Computed values

| Crystal | Case | Theory | Remark | Standard deviation of the vertical 0 → +1 trap level above the valence band edge, taken over sites [eV] | Standard deviation of the vertical -1 → 0 trap level above the valence band edge, taken over sites [eV] |
|---|---|---|---|---|---|
| a-Sn–O (33.3 at.% Sn and 66.7 at.% O) | As replacing Sn (As_Sn) | HSE | this method missed its lab check; a learned potential made the glass | 0.26 | 0.38 |